Simulation summary

Task: estimate the GGA-PBEsol result for P2Te5 (Fdd2).
Answer: volume of the unit cell 2019 Å³ and number of formula units Z 8

Task: estimate the GGA-PBEsol result for Hf2Cu2GeSiBi2 (P-4m2).
Answer: volume of the unit cell 150.3 Å³, number of formula units Z 1 and volume per atom 18.79 Å³

Q: What does GGA-PBEsol give for Cd2AsCl (R3m)?
A: The volume of the unit cell (hexagonal axes, 12 atoms) is 342.8 Å³.

Task: estimate the GGA-PBE result for GeSn2N4 (R3m).
Answer: volume of the unit cell (hexagonal axes) 526.6 Å³, number of atoms in the cell 42 and volume per atom 12.54 Å³

Q: What does r²SCAN+rVV10 give for Rh2Mn2S5 (Pca2_1)?
A: The volume of the unit cell is 1269 Å³ and the number of atoms in the cell is 72.

Task: estimate the r²SCAN+rVV10 result for Sr2CuAuAs2 (Pmmn).
Answer: volume of the unit cell 278.0 Å³ and number of atoms in the cell 12

Task: estimate the HISS result for CoZn (Pmmn) (remark: doubtful: it relaxed to a cell whose proportions differ from the given one's by over 8%).
Answer: volume of the unit cell 53.85 Å³ and number of atoms in the cell 4

Q: What does r²SCAN+rVV10 give for VSnPt2Se6 (P1)?
A: The volume of the unit cell is 1741 Å³, the number of formula units Z is 8 and the volume per atom is 21.76 Å³.

Q: What does r²SCAN give for Ni2YSi3 (I4/mmm)?
A: The volume of the unit cell (24 atoms) is 360.2 Å³.

Q: What does r²SCAN give for K2ReH9 (P-62m)?
A: The volume of the unit cell (36 atoms) is 431.6 Å³.

Q: What does MS2 give for Sb2O5 (C2/c)?
A: The volume of the unit cell (28 atoms) is 327.3 Å³.

Q: What does GGA-PBEsol give for Cr2NbC2 (R-3m)?
A: The volume of the unit cell (hexagonal axes, 15 atoms) is 154.4 Å³.

Q: What does r²SCAN give for Be3Re (Pm-3m)?
A: The volume of the unit cell (4 atoms) is 38.36 Å³.

Task: estimate the r²SCAN-L result for Ga4AsP3 (I-42m).
Answer: volume of the unit cell 333.2 Å³, number of formula units Z 2 and volume per atom 20.82 Å³

Q: What does HISS give for W5Ta3 (Cmmm)?
A: The volume of the unit cell (Z = 2) is 262.5 Å³.

Q: What does LDA give for AlGaNi2Mn2Ti2 (P-4m2)?
A: The volume of the unit cell is 94.73 Å³, the number of formula units Z is 1 and the volume per atom is 11.84 Å³.